We ran r²SCAN on orthorhombic NaBaP₃O₉ in #19 (at 300 kelvin) and found that its 50% thermal conductivity accumulation frequency at 100 nm grain size is 39 cm-1.
We ran r2SCAN+rVV10 on Cs2GeS4 in C2/m (at 300 K) and found that its 50% thermal conductivity accumulation frequency at 100 nm grain size is 29 cm-1 and its 90% thermal conductivity accumulation frequency at 100 nm grain size is 62 cm-1.
We ran r²SCAN on monoclinic Ga₄SnO₈ in #12 (at 600 kelvin) and found that its 50% thermal conductivity accumulation frequency at 100 nm grain size is 106 cm-1 and its 90% thermal conductivity accumulation frequency at 100 nm grain size is 263 cm-1.
We ran r²SCAN on epsilon-cobalt metal in #213 (at 300 kelvin) and found that its 50% thermal conductivity accumulation frequency at 100 nm grain size is 76 cm-1 and its 90% thermal conductivity accumulation frequency at 100 nm grain size is 240 cm-1.
We ran r²SCAN on cubic BiRhS in #198 (at 600 kelvin) and found that its 50% thermal conductivity accumulation frequency at 100 nm grain size is 55 cm-1 and its 90% thermal conductivity accumulation frequency at 100 nm grain size is 79 cm-1.
When orthorhombic Ba₂MgSb₂ in #72 (at 300 kelvin) is calculated with r2SCAN+rVV10, the 50% thermal conductivity accumulation frequency at 100 nm grain size is 44 cm-1 and the 90% thermal conductivity accumulation frequency at 100 nm grain size is 93 cm-1.
When BiCoO(AsO4) in P-1 (at 600 K) is calculated with r2SCAN+U, the 50% thermal conductivity accumulation frequency at 100 nm grain size is 46 cm-1 and the 90% thermal conductivity accumulation frequency at 100 nm grain size is 230 cm-1.
We ran r²SCAN on rhombohedral SrTi(BO₃)₂ in #148 (at 300 kelvin) and found that its 50% thermal conductivity accumulation frequency at 100 nm grain size is 87 cm-1 and its 90% thermal conductivity accumulation frequency at 100 nm grain size is 285 cm-1.
When rhombohedral Ga₂ZrI₆ in #148 (at 300 kelvin) is calculated with r2SCAN+rVV10, the 50% thermal conductivity accumulation frequency at 100 nm grain size is 25 cm-1 and the 90% thermal conductivity accumulation frequency at 100 nm grain size is 69 cm-1.
We ran r2SCAN+rVV10 on Ba3LaInSe6 in R-3c (at 600 K) and found that its 50% thermal conductivity accumulation frequency at 100 nm grain size is 39 cm-1 and its 90% thermal conductivity accumulation frequency at 100 nm grain size is 118 cm-1.
When SrCa2N2 in P-3m1 (at 300 K) is calculated with r²SCAN, the 50% thermal conductivity accumulation frequency at 100 nm grain size is 122 cm-1 and the 90% thermal conductivity accumulation frequency at 100 nm grain size is 341 cm-1.
When monoclinic Cd₂Ge₂As₃P in #5 (at 600 kelvin) is calculated with r2SCAN+rVV10, the 50% thermal conductivity accumulation frequency at 100 nm grain size is 44 cm-1 and the 90% thermal conductivity accumulation frequency at 100 nm grain size is 121 cm-1.